r²SCAN + spin-orbit coupling gives CaMn(SeO4)2 (space group I-4m2) a magnetic anisotropy energy density of 0.016 MJ/m³ and a MCA energy of 0.015 meV per magnetic atom.
r²SCAN+rVV10 predicts that C8H18N2S (space group P-1) has a bandgap pressure coefficient αP of -127 meV/GPa, a computed derivative of the band gap with respect to ln V of 1.13 eV, a computed logarithmic volume derivative of the minimum direct bandgap of 1.07 eV and a hydrostatic bulk modulus of 8.9 GPa.